First-principles data

1. KRbCd2F6 (Fm-3m): PET-OMat-S (machine-learned potential) volume of the unit cell 722.0 Å³, number of atoms in the cell 40
2. AgCu2Al (Fm-3m): DFT-PBEsol unit cell volume (16 atoms) 215.9 Å³, volume per atom 13.49 Å³
3. GeC (Cm): DFT-PBE unit cell volume (20 atoms) 249.8 Å³, volume per atom 12.49 Å³
4. K3LaEr2Se6 (C2/m): r2SCAN+rVV10 unit cell volume 700.8 Å³, number of formula units Z 2, volume per atom 29.20 Å³
5. Li2MgPb (P63/mmc, No. 194): DFT-PBEsol conventional cell volume (Z = 2) 181.1 Å³, volume per atom 22.64 Å³
6. Cu3Ga (Pm-3m, No. 221): PET-MAD-S 1.6 (machine-learned potential) volume of the unit cell 48.56 Å³, number of atoms in the cell 4
7. Pb2NiCl6 (P21/c, No. 14): r2SCAN+U+rVV10 unit cell volume (Z = 2) 433.6 Å³
8. TaTi (P4/nmm, No. 129): BEEF-vdW unit cell volume (4 atoms) 71.12 Å³, volume per atom 17.78 Å³
9. TlMgSbBr6 (P312, No. 149): DFT-HSE06 unit cell volume 324.3 Å³, number of formula units Z 1
10. CsICl6 (R-3m, No. 166): DFT-HSE06 unit cell volume (hexagonal axes, Z = 3) 851.4 Å³
11. sulvanite (Cu3VS4): DFT (LDA) conventional cell volume (8 atoms) 145.1 Å³
12. RuCu2 (P-3m1, No. 164): DFT-HSE06 unit cell volume 37.61 Å³, number of formula units Z 1
13. Na2LiP (P63/mmc, No. 194): DFT-HSE06 unit-cell volume (8 atoms) 159.8 Å³
14. EuPd2As2 (P4/mmm): PBE+U unit-cell volume (5 atoms) 101.8 Å³
15. La8RuPd2C (P2/m, No. 10): DFT-r2SCAN volume of the conventional unit cell (Z = 1) 384.1 Å³
16. V4O7 (P-1): r2SCAN+U unit-cell volume (22 atoms) 222.6 Å³
17. WMoRu5Ir (Amm2, No. 38): DFT-PBEsol conventional cell volume 221.8 Å³, number of atoms in the cell 16
18. NaIn2I3 (Immm, No. 71): GAM cell volume V (Z = 2) 538.4 Å³, volume per atom 44.87 Å³
19. CaZn7O8 (P3m1, No. 156): SevenNet-l3i5 (machine-learned potential) volume of the conventional unit cell 208.1 Å³, number of formula units Z 1
20. HfTiMo2Si4 (Pmm2, No. 25): PET-OMat-S (machine-learned potential) unit cell volume 124.7 Å³, number of formula units Z 1, volume per atom 15.59 Å³
21. CoHf29N40 (C2/m, No. 12): DFT-r2SCAN unit cell volume (Z = 2) 1820 Å³, volume per atom 13.00 Å³
22. FeCo3Ga4 (P4/mmm, No. 123): DFT-r2SCAN volume of the conventional unit cell 95.60 Å³, number of atoms in the cell 8
23. RaLu2Se4 (Pnma, No. 62): DFT-r2SCAN cell volume V 804.4 Å³, number of atoms in the cell 28
24. K2PtBr4 (P4/mmm): r2SCAN+rVV10 conventional cell volume (7 atoms) 227.5 Å³